DFT results

Q: What does r2SCAN give for GeNb3S6 in P6_322?
A: The B0 is 68 GPa.

Task: estimate the SOGGA result for AlWTaTi in F-43m.
Answer: B0 194 GPa

Q: What does r2SCAN give for CaInB2O6 in R-3?
A: The B0 is 112 GPa.

Q: What does r2SCAN give for NiPt3Ge4 in Pm?
A: The B0 is 156 GPa.

Task: estimate the r2SCAN+U result for MnPoO3 in Pbca.
Answer: B0 96 GPa

Task: estimate the r2SCAN result for Ta2NbIr in Fm-3m.
Answer: B0 249 GPa

In the lab, Dy (P63/mmc) shows a bulk modulus of 40.5 GPa (α, hcp, 300 K).
Task: estimate the optB86b-vdW result for hcp Dy in P63/mmc.
Answer: B0 43 GPa

Task: estimate the rVV10 result for NaSbOCl4 in C2/m.
Answer: B0 28 GPa